Calculated properties

We ran r2SCAN with HSE06 band edges on V_Al in monoclinic AlNbO4 (in the growth regime where the defect forms most readily) (remark: further charges may be stable) and found that its formation energy (charge +2, Fermi level at VBM) is 3.08 eV, its formation energy (charge +1, Fermi level at VBM) is 4.33 eV, its formation energy (charge 0, Fermi level at VBM) is 6.37 eV, its formation energy (charge -1, Fermi level at VBM) is 7.96 eV, its formation energy (charge -2, Fermi level at VBM) is 9.82 eV and its formation energy (charge -3, Fermi level at VBM) is 12.23 eV.